[r²SCAN+rVV10] cubic YPd3Se4 in Pm-3n: cell volume = 337.3 Å³, number of atoms in the cell = 16